Computed values

r²SCAN+U run on Ba3 Mo1 Nb2 O9 (P3̄m1, no. 164), at T = 600 K (remark: metallic, and in good metals electrons carry most of the heat; the lattice part leaves out scattering by electrons, so may be too high) finished: lattice contribution to the thermal conductivity parallel to a = 4.1 W/m-K, LTC along the b-axis = 4.1 W/m-K, lattice thermal conductivity along the c axis = 4.2 W/m-K
HSE06 run on Bi3 Lu5 Sc1 Te3 (Cm, no. 8) finished: calculated bandgap energy = 0.00 eV